DFT results

| Formula | Symmetry | Case | Method | Remark | E_form [eV] |
|---|---|---|---|---|---|
| WNbS₄ | #1 | neutral W_{Nb}, 36-atom cell, chemical potentials of the pure elements | DFT (r2SCAN) | doubtful: it includes the strain energy of another functional's geometry | 0.80 |
| AuPt₃La₄ | #221 | neutral V_{Au}, 32-atom cell, chemical potentials of the pure elements | PET-MAD-S 1.6 (machine-learned potential) | - | 1.29 |
| Cr₂ZrBa₃O₉ | #164 | neutral Liᵢ, 30-atom cell, chemical potentials of the pure elements | r2SCAN+rVV10 | - | -0.79 |
| ZnRh₅Sc₂B₂ | #127 | neutral Rh_{Zn}, 40-atom cell, chemical potentials of the pure elements | DFT (r2SCAN) | - | 2.01 |
| LaTa3O9 | Pnma | neutral Ta-on-La antisite, 52-atom cell, from the pure elements | MS0 | doubtful: it includes the strain energy of another functional's geometry | 7.01 |
| orthorhombic dinickel silicide | - | neutral V_{Si}, μ_Si at the Si-rich limit | DFT (r2SCAN) | - | 2.05 |
| NiCo₂TiSi₅ | #156 | neutral V_{Si} (site 5 of 5), 36-atom cell, chemical potentials of the pure elements | r2SCAN-L | doubtful: it includes the strain energy of another functional's geometry | 2.47 |
| Ru₄VSi₃ | #123 | neutral Ru_{V}, 32-atom cell, chemical potentials of the pure elements | DFT (r2SCAN) | - | 2.44 |